compound & symmetry & case & functional & phonon frequency below which 50% of the heat is carried [1/cm] & phonon frequency below which 90% of the heat is carried [1/cm] \\
\hline
Cs4IrO4 & C2/m & at 300 K & DFT (r2SCAN) & 32 & 241 \\
monoclinic Ga$_3$SiCN$_3$ & Pm & temp. 300 K & DFT (r2SCAN) & 81 & 187 \\
monoclinic Fe$_2$SeS$_3$ & Pm & temp. 300 K & DFT (r2SCAN) & 131 & 248 \\
hexagonal Cs$_3$Cr$_2$Br$_9$ & P6$_3$/mmc & temp. 300 K & r2SCAN+U+rVV10 & 23 & 51 \\